DFT results

[r2SCAN] B2 Bi1 Ca3 Pd9 [P-3m1, #164]: N(E_F) including spin-orbit coupling = 0.17 per eV per atom
[r2SCAN] Hf₆CoCu intermetallic [I4/mmm, #139]: N(E_F) including spin-orbit coupling = 0.67 per eV per atom, atomization energy per atom with SOC = 5.70 eV atom⁻¹